Computed values

Rb2In3 (space group I4/mmm) was studied in r2SCAN+D3(BJ) (remark: doubtful: it includes the strain energy of another functional's geometry), where its formation energy equals -0.27 eV/atom. P2Pd2SrY (space group P-3m1) was studied in DFT-r2SCAN, where its formation energy equals -1.28 eV/atom. Hg4S3Se (space group Pmm2) was studied in PET-MAD-S 1.6 (machine-learned potential), where its formation energy equals -0.23 eV/atom. Sr2Pd3Bi5 (space group Cmc21) was studied in r2SCAN+rVV10, where its formation energy equals -0.56 eV/atom.